First-principles data

BiRh2Se2 in P21/m | DFT-r2SCAN | real part ε_1 of the complex permittivity for 633 nm light 2.2 | imaginary relative permittivity (2nk) at 633 nm 20
Ho7Rh3 in P63mc | DFT-r2SCAN | bulk modulus B 64 GPa
SrMgP3O2N5 in P21/c, O vacancy defect, 4e Wyckoff site, (x, y, z) = (0.28, 0.55, 0.45) | r2SCAN with HSE06 band edges (remark: further charges may be stable) | number of unpaired spins in charge state +2 0.00 | number of unpaired spins in charge state +1 1 | number of unpaired spins in charge state 0 0.00
LiVO2(IO3)2 in P21/c | DFT-r2SCAN | effective mass of electrons 3.90 mₑ